r2SCAN+rVV10 predicts that orthorhombic NaTlS₃ [Cmc2₁, No. 36] has a net spin moment of 0.00 μB/atom.

r²SCAN gives tetragonal Ca₈MgN₄ [I4/m, No. 87] a net spin moment of 0.06 μB/atom.

r²SCAN gives tetragonal Mn₂TaGa [P4/mmm, No. 123] a net spin moment of 1.05 μB/atom.

HSE gives ZnFeP2O7 [P1] a net spin moment of 0.36 μB/atom.

r²SCAN predicts that orthorhombic CaCu₆In₆ [Immm, No. 71] has a net spin moment of 0.00 μB/atom.

r2SCAN+rVV10 gives rhombohedral Tl₃Pu₃HfTe₈ [R3̄m, No. 166] a net spin moment of 0.00 μB/atom.

HISS predicts that tetragonal Co₃B (tricobalt boride) [I4̄2m, No. 121] has a net spin moment of 1.26 μB/atom. Experimentally, Co3B (Fe3C type, Pnma) has a saturation moment per atom of 0.84 μB (bulk magnetic measurements).

r²SCAN gives Y2NiRh4P3 [P-4m2] a net spin moment of 0.06 μB/atom.

r²SCAN predicts that cubic NiAlSi [F4̄3m, No. 216] has a net spin moment of 0.00 μB/atom.

r²SCAN gives Hf3ZrB4 [Pm] a net spin moment of 0.00 μB/atom.

r2SCAN+rVV10 predicts that orthorhombic Pt₂SiP₂Se [Pca2₁, No. 29] has a net spin moment of 0.00 μB/atom.

r2SCANh gives monoclinic MgHg₂Se₃ [Cc, No. 9] a net spin moment of 0.00 μB/atom.

r2SCAN+rVV10 gives tetragonal C₁₂H₃₆Cl₂P₄W [I4̄2m, No. 121] a net spin moment of 0.04 μB/atom.

r²SCAN gives orthorhombic Li₅NbO₄ [Pmmn, No. 59] a net spin moment of 0.00 μB/atom.

r2SCAN+rVV10 gives GaSbSe [P2/m] a net spin moment of 0.00 μB/atom.

r²SCAN gives CaLa3Ge2 [Pmc21] a net spin moment of 0.48 μB/atom.